Calculated properties

r²SCAN+SOC run on ZnWO4 (space group P2/c) finished: unit cell volume = 131.4 Å³, number of atoms in the cell = 12, volume per atom = 10.95 Å³
r²SCAN+rVV10 run on silver(II) trifluoromethanesulfonate (AgC2S2O6F6) (space group P-1) finished: unit cell volume = 223.6 Å³, number of formula units Z = 1, volume per atom = 13.15 Å³
PBE run on Sc2In2GaN5 (space group Cm) finished: unit cell volume (20 atoms) = 239.0 Å³, volume per atom = 11.95 Å³
r²SCAN+U run on BaCo2(PO4)2 (space group P-3) finished: unit cell volume (13 atoms) = 200.3 Å³
r²SCANh run on Be7Sn9As16 (space group I-4) finished: unit cell volume = 1471 Å³, number of atoms in the cell = 64, volume per atom = 22.99 Å³
r2SCAN run on CsCl-type LuPd finished: unit cell volume = 39.86 Å³, number of atoms in the cell = 2
PBEsol run on L12 AlCu3 (space group Pm-3m) finished: unit cell volume = 48.09 Å³, number of formula units Z = 1
PET-MAD-S 1.6 (machine-learned potential) run on Pb2CuWS6 (space group I4/m) finished: unit cell volume = 412.7 Å³, number of formula units Z = 2
r2SCAN run on Cu2InBS4 (space group I-4) finished: unit cell volume (Z = 2) = 279.4 Å³
mBEEF run on Cs2PdTe2 (space group Immm) finished: unit cell volume (10 atoms) = 400.4 Å³, volume per atom = 40.04 Å³
PBEsol run on MgLa2SiO6 (space group I4/m) finished: unit cell volume (20 atoms) = 218.5 Å³
rev-vdW-DF2 run on CeHI2 (space group P63/mmc) finished: unit cell volume (8 atoms) = 226.8 Å³, volume per atom = 28.35 Å³
r²SCAN+U run on BaCr2O4 (space group Pmmn) finished: unit cell volume (28 atoms) = 377.4 Å³
PBEsol run on tungsten(VI) sulfide (WS3) (space group P4/nmm) finished: unit cell volume = 233.0 Å³, number of formula units Z = 2, volume per atom = 29.13 Å³
r2SCAN run on Rb4Au4Se2TeS (space group Imm2) finished: unit cell volume = 808.4 Å³, number of formula units Z = 2
r2SCAN run on CoNi2AuAl4 (space group R-3m) finished: unit cell volume (hexagonal axes) = 307.9 Å³, number of formula units Z = 3, volume per atom = 12.83 Å³